Calculations on Ti₅TaCo₄ (space group P4/mmm, #123) with r2SCAN+SOC yield an anisotropy field of 3.5 T, a dimensionless magnetic hardness (κ) of 2.52, an upper limit of the energy product of 15 kJ/m³ and a net spin magnetization of 0.28 T.